Simulation summary

Crystal & Space group & Theory & Result \\
\hline
Na3AuGe4 & Pmmn & DFT (r2SCAN) & Au 5d electron count per atom (filled states) 9.6; occupied Au 5d band centre relative to E$_{F}$ -5.14 eV; Ge 4s electron count per atom (filled states) 1.6; occupied Ge 4s band centre relative to E$_{F}$ -8.23 eV; Ge 4p electron count per atom (filled states) 2.9; occupied Ge 4p band centre relative to E$_{F}$ -3.20 eV \\
Y2Co3P4 & P-4m2 & DFT (r2SCAN) & Y 4d electron count per atom (filled states) 2.3; Co 3d electron count per atom (filled states) 8.0; occupied Co 3d band centre relative to E$_{F}$ -2.19 eV; P 3p electron count per atom (filled states) 3.6; occupied P 3p band centre relative to E$_{F}$ -4.60 eV \\